Simulation summary

We ran r2SCAN meta-GGA on BaSr2Ca (space group Pmm2) and found that its cohesive energy is 1.90 eV/atom and its density is 2.65 g/cm³.

When La2Pd3ZnP4 (space group P-4m2) is calculated with r2SCAN meta-GGA, the density is 7.19 g/cm³.

When SrGe4O9 (space group P321) is calculated with Boltzmann equation in r2SCAN, the share of the lattice thermal conductivity that is tunnelling between modes at 300 K by the Boltzmann equation in r2SCAN is 29.02 % and the mean width of the phonons, as a share of their frequency, in r2SCAN at 300 K is 2.1 %.

When AgPtPuO6 (space group P-31c) is calculated with r2SCAN meta-GGA, the mean Bader basin volume (Ag) is 16.7 Å³, the mean Bader basin volume (Pt) is 12.6 Å³, the mean Bader basin volume (Pu) is 13.5 Å³ and the mean Bader basin volume (O) is 13.1 Å³.

When P3221 SiO2(10-10) on Pnma LaGaO3(110) is calculated with r2SCAN+rVV10, the shortest distance across is 1.62 Å.

We ran r2SCAN+U+rVV10 on CsMnRhCl6 (space group P312) and found that its quadrupole coupling size (Mn) is 8.89 MHz, its highest NQR line (Mn) is 2.67 MHz, its field gradient Vzz (Rh) is 0.74 ×10²¹ V/m², its field gradient's asymmetry (Rh) is 0.00, its field gradient Vzz (Cl) is 16.9 ×10²¹ V/m² and its field gradient's asymmetry (Cl) is 0.57.

We ran r2SCAN+rVV10 on Cmcm ZrSi(001) on I4/mmm Pt2Si(101) and found that its work of separation is 3.26 J/m², its shortest distance across is 2.32 Å and its contact potential is -1.39 eV.

When Ag2In2Se3S (space group C2) is calculated with r2SCAN + SOC (remark: The undoped crystal's own electrons and holes change the coefficient by 10 μV/K or more up to 10¹⁸ per cm³ at 600 K and up to 10¹⁹ at 900 K, and the second set's often at heavier doping and lower temperature too. Those values, of which some even have their sign reversed, hang on the gap, and on giving electrons and holes the same relaxation time. r2SCAN usually makes a gap too narrow. HSE06 gives these bands a gap of 1.15 eV), the undoped conductivity over relaxation time (600 K) is 0.0086 ×10¹⁸ per Ω m s and the undoped conductivity over relaxation time (900 K) is 0.13 ×10¹⁸ per Ω m s.

We ran PET-OMAD-S (machine-learned potential) on BaSr2Si6 (space group R-3) and found that its volume is 23.3 Å³/atom.

When YSc2Zn3 (space group P4/mmm) is calculated with r2SCAN meta-GGA, the elastic constant (C11) is 110 GPa, the elastic constant (C12) is 58.8 GPa, the elastic constant (C13) is 58.5 GPa, the elastic constant (C33) is 114 GPa, the elastic constant (C44) is 63.5 GPa and the elastic constant (C66) is 66.7 GPa.

When VS2F5 (space group P1) is calculated with r2SCAN+U+rVV10, the states at the Fermi level per eV per atom of its element (V 3d) is 2.14, the states at the Fermi level per eV per atom of its element (S 3p) is 0.23 and the states at the Fermi level per eV per atom of its element (F 2p) is 0.11.

When TaAs2(100) (C2/m) with an Ir2Si(010) (Pnma) overlayer is calculated with r2SCAN+rVV10, the work of separation is 3.28 J/m², the shortest distance across is 2.35 Å and the contact potential is 0.21 eV.

When CB electrons in TlBe2F5 (space group C2/c) is calculated with r2SCAN + SOC, the Seebeck coefficient at 600 K (doping 1e+18 per cm³) is -564 μV/K, the Seebeck coefficient at 600 K (doping 1e+19 per cm³) is -366 μV/K and the Seebeck coefficient at 600 K (doping 1e+20 per cm³) is -179 μV/K.

We ran r2SCAN meta-GGA on ordered Mg0.5Cd0.5Se (space group R3m) (remark: signs depend on the cell's orientation) and found that its second-harmonic coefficient (d33) is -13.4 pm/V, its second-harmonic coefficient (d22) is 11.6 pm/V and its second-harmonic coefficient (d31) is 6.07 pm/V.

When Ta3Te4 (space group C2/m) is calculated with r2SCAN meta-GGA, the elastic constant (C46) is 8.6 GPa.

When Ca2PdSb2 (space group C2/m) is calculated with r2SCAN+rVV10, the absorption of a small sphere in water (400 to 700 nm) is 15 μm²/μm³ and the absorption of a small sphere in water (700 to 1350 nm) is 8.2 μm²/μm³.

We ran r2SCAN+rVV10 on AlAs(110) (F-43m) with a BeTe(110) (F-43m) overlayer and found that its work of separation is 1.52 J/m², its shortest distance across is 2.23 Å and its interface dipole is -0.06 eV.

We ran HSE06 + SOC on CB electrons in NaNbSe2 (space group P6_3/mmc) and found that its Seebeck coefficient at 300 K (doping 1e+18 per cm³) is -578 μV/K, its Seebeck coefficient at 300 K (doping 1e+19 per cm³) is -381 μV/K, its Seebeck coefficient at 300 K (doping 1e+20 per cm³) is -195 μV/K and its Seebeck coefficient at 300 K (doping 1e+21 per cm³) is -68 μV/K.

When Ca2LaCBi (space group P4/mmm) is calculated with r2SCAN+rVV10, the formation energy is -0.65 eV/atom.

We ran r2SCAN meta-GGA on YAu3Zn2 (space group P6_3/mmc) and found that its volume is 18.5 Å³/atom.

When the (2 1 1) surface plane of RhSbSe (space group P2_13) is calculated with r2SCAN+rVV10 (remark: may be polar), the surface energy is 1.51 J/m2.

We ran HSE06 with spin-orbit coupling on Tl2Se3 (space group C2/c) and found that its inversion energy by HSE06 (negative if inverted) is 1.32 eV, its band gap by HSE06 with spin-orbit coupling is 0.99 eV and its topological band gap by HSE06 is 0.00 eV.

When Na3CeAc2Se6 (space group C2/m) is calculated with r2SCAN+rVV10, the computed band gap is 1.08 eV.

We ran r2SCAN meta-GGA on Ni2PdPt3 (space group P4/mmm) and found that its states at the Fermi level is 0.84 per eV per atom.